Ba3Ga2Sb4 (C2/m); HSE06 + SOC; σ/τ (undoped, 300 K): 27 ×10¹⁸ per Ω m s; σ/τ (undoped, 600 K): 29 ×10¹⁸ per Ω m s; σ/τ (undoped, 900 K): 32 ×10¹⁸ per Ω m s
tetragonal Mg₂CdHgSe₄ (No. 82); BEEF-vdW; frequency of the highest optical mode at Γ in the computed cell: 267.1 1/cm; MgHgSe₂–MgCdSe₂ mixing energy (I-42d endmembers as reference): 0.206 meV/atom
orthorhombic HgZn₂SeTe₂ (No. 21); r2SCAN-L; calculated energy gap: 0.00 eV
hexagonal Ca₂Ni₁₂As₇ (No. 174); r²SCAN; product of resistivity and electron mean free path along the least favourable axis: 29.7 ×10⁻¹⁶ Ω m²
Ni2SbTe2 (P63/mmc); r²SCAN; energy of the highest-frequency phonon mode: 28 meV
cubic WGe (No. 198), -4.5% [111] uniaxial strain; SevenNet-l3i5 (machine-learned potential); lowest zone-center optical phonon frequency (negative if imaginary): 52.44 1/cm
monoclinic Sr₃Cu₂Ge₄ (No. 12); r²SCAN; elastic constant C44: 41.8 GPa; elastic constant C55: 45.0 GPa; elastic constant C66: 38.9 GPa; elastic constant C15: -7.1 GPa; elastic constant C25: -10.1 GPa; elastic constant C35: -14.1 GPa
orthorhombic LuNiSn₄ (No. 65); r²SCAN; ΔEf: -0.27 eV per atom
monoclinic TcSe₃O₄ (No. 6); HSE; calculated Eg (direct): 0.65 eV; calculated band gap with SOC: 0.52 eV; calculated minimum direct band gap with spin-orbit coupling: 0.65 eV
monoclinic Tl₃In₂I₅ (No. 12); r2SCAN+rVV10; distance to the convex hull: 37 meV/atom; atomisation energy per atom: 2.57 eV per atom; ρ_calc: 5.90 g/cc; SOC-corrected formation energy: -0.549 eV per atom
rhombohedral Ga₄AlSb₅ (No. 160), missing Sb atom (v_{Sb}), site 3a: 0 0 0.25; r2SCAN+rVV10 with HSE06 band edges (remark: further charges may be stable); E_ZPL (electron capture, initial charge -1): 0.60 eV; lattice reorganization energy λ (e⁻ capture, initial q = -1): 0.77 eV
aragonite-type PrBO₃, missing Pr atom (v_{Pr}); r2SCAN with HSE06 band edges (remark: further charges may be stable; 4f levels left out); ε(2-/3-) − Ev: 2.10 eV; Ec − ε(2-/3-): 4.25 eV